Calculated properties

trigonal Ca2MgO3 (#164); DFT (r2SCAN); minimum optical phonon frequency ω_min at the Γ point (imaginary modes negative): 166.3 cm^-1
rhombohedral Li2Cd2PSb (#160); DFT (PBEsol); minimum optical phonon frequency ω_min at the Γ point (imaginary modes negative): 47.78 cm^-1
trigonal Ni2In3 (#164), In 3d, reference: indium, in space group 139; DFT (r2SCAN); binding energy with respect to EF: 443.79 eV; core-level shift: -0.11 eV; core-level shift in the initial-state approximation: -0.19 eV; final-state screening contribution to the chemical shift: 0.09 eV
hexagonal Ca2Sn3O8 (#186); DFT (r2SCAN); bulk modulus B: 115 GPa
tetragonal SrN2 (#136); DFT (r2SCAN); hull distance: 60 meV atom⁻¹; crystal binding energy relative to isolated atoms: 4.39 eV atom⁻¹; crystal density: 3.83 g/cc
orthorhombic BaAgAuS2 (#67); DFT (r2SCAN); ∂Eg/∂p: -91.6 meV/GPa; theoretical volume deformation potential of the band gap aV: 4.98 eV; theoretical rate of change of the minimum vertical gap with the natural logarithm of volume: 4.98 eV; bulk modulus B: 54.4 GPa
monoclinic La2TiVO6 (#14); r2SCAN+U; Vzz(La): -10.9 ×10²¹ V/m²; electric field gradient asymmetry η at the lanthanum nucleus: 0.41; La quadrupolar coupling constant CQ (absolute value): 54.4 MHz; highest pure quadrupole resonance frequency of lanthanum: 11.4 MHz; Vzz(Ti): -0.57 ×10²¹ V/m²; electric field gradient asymmetry η at the titanium nucleus: 0.71
melt-quenched amorphous Hf0.58Al0.42OxNy (N/(N+O) = 0.35); r2SCAN+rVV10 (remark: a learned potential made the glass; this method failed its lab check; its conductivities tend to be low); AF thermal conductivity at 300 K: 0.807 W/(m K); Dth at 300 K: 0.330 mm²/s
PdS2 monolayer in contact with Ta (110); r2SCAN+rVV10 (remark: the sheet didn't stay whole); Wad (unrelaxed): 6.17 J m⁻²; interlayer spacing at the contact: 1.80 Å; contact work function: 5.00 eV; shift of the vacuum level caused by the 2D overlayer: 0.495 eV
ZnAlF5 (Immm); DFT (r2SCAN); hull distance: 43 meV atom⁻¹; crystal binding energy relative to isolated atoms: 4.63 eV atom⁻¹; crystal density: 3.87 g/cc
SrSiO3 (Pna21), at 300 K; DFT (r2SCAN); grain-interior phonon thermal conductivity parallel to a at 100 nm grain size: 2.9 W/(m K); phonon thermal conductivity in the b direction inside one 100 nm grain: 1.7 W/(m K); κL ∥ c (within one 100 nm grain): 3.4 W/(m K)
monoclinic Mg3GaBi2 (#12); r2SCAN+rVV10; Mg–Bi nearest-neighbor distance: 3.00 Å; Mg–Ga nearest-neighbor distance: 3.03 Å